Formula  Symmetry  System  Functional  Remark  Result
Na3Ag3W2O6F6  R-3  O vacancy  r²SCAN with HSE06 band edges  further charges may be stable  zero phonon line (electron capture at charge +2) 2.67 eV; relaxation energy (electron capture at charge +2) 1.52 eV; emission peak if radiative (electron capture at charge +2) 1.15 eV; emission width at 300 K (electron capture at charge +2) 0.71 eV
La2Ni2GeSi  P-6m2  -  DFT-r2SCAN  -  electrons per atom (filled shells, La 5d) 2.1; band centre from the Fermi level (filled shells, La 5d) -2.23 eV; electrons per atom (filled shells, La 4f) 0.2; band centre from the Fermi level (filled shells, La 4f) -1.41 eV; electrons per atom (filled shells, Ni 3d) 8.9; band centre from the Fermi level (filled shells, Ni 3d) -1.75 eV
PdBi2 contact to AlGaN2(10-10)  -  -  DFT-r2SCAN  -  interface energy 1.74 J/m²
MgPtSr  Pnma, #62  -  DFT-r2SCAN  -  formation energy -0.80 eV/atom
Ti2O(PO4)2·2H2O  P-1, #2  -  DFT-r2SCAN  -  shear modulus 28.3 GPa; Young's modulus 71.7 GPa; Poisson ratio 0.27; density 2.67 g/cm³; hydrostatic bulk modulus 38.3 GPa; universal anisotropy index 3.6
Au4V  C2/m, #12  (100) in-plane biaxial strain of +3%  DFT-HSE06  -  theoretical band gap 0.00 eV
S12Sn5Ti3  Pm, #6  -  DFT-HSE06  -  theoretical least direct gap 0.96 eV; theoretical band gap with spin-orbit coupling 0.93 eV; theoretical least direct gap with spin-orbit coupling 0.96 eV
AgInO8Se2  C2/m, #12  -  DFT-r2SCAN  -  elastic constant (C44) 25.5 GPa; elastic constant (C55) 16.5 GPa; elastic constant (C66) 21.0 GPa; elastic constant (C15) 15.7 GPa; elastic constant (C25) 15.4 GPa; elastic constant (C35) 13.5 GPa
YBO2Se  Cmc21  -  at 0 K, r²SCAN+rVV10  -  largest clamped Pockels coefficient r 0.69 pm/V; largest clamped n³r 6.4 pm/V; clamped n³r over the permittivity along the field in the best direction 0.587 pm/V
K2AgRhCl6  Fm-3m  -  DFT-PBEsol  -  volume 23.9 Å³/atom
AlBaF7Zn  P21/c, #14  -  DFT-r2SCAN  -  electrons per atom (filled shells, F 2p) 5.8; band centre from the valence band top (filled shells, F 2p) -2.40 eV
BaCdMoO6Sr  R-3, #148  -  DFT-HSE06  -  theoretical band gap 3.77 eV
LaInO3(001) deposited on cubic SrZrO3(110)  -  -  r²SCAN+rVV10  -  work of separation 2.96 J/m²; shortest distance across 2.10 Å; interface dipole -0.11 eV
Al4As7Ga4N  R3m, #160  fixed In4Al4NAs7 cell  DFT-HSE06  -  theoretical band gap 0.00 eV
B2 CuPd  Pm-3m, #221  neutral Pd vacancy, under palladium-rich conditions  DFT-r2SCAN  -  unrelaxed formation energy 1.58 eV; change of net moment 0.0 μB
CdP4Si2Zn  I-4, #82  -  r²SCAN, of the electrons alone, at long wavelengths  -  birefringence 0.006; refractive index 3.103